{"compound": "monoclinic Ca2AgScTe4", "space_group": "P2/m, monoclinic", "system": "electrons as charge carriers", "method": "HSE06 with spin–orbit coupling", "Seebeck coefficient S at room temperature and doping concentration 1e+18 cm⁻³ [uV/K]": -486, "Seebeck coefficient S at room temperature and doping concentration 1e+19 cm⁻³ [uV/K]": -291, "Seebeck coefficient S at room temperature and doping concentration 1e+20 cm⁻³ [uV/K]": -114, "Seebeck coefficient S at room temperature and doping concentration 1e+21 cm⁻³ [uV/K]": -25}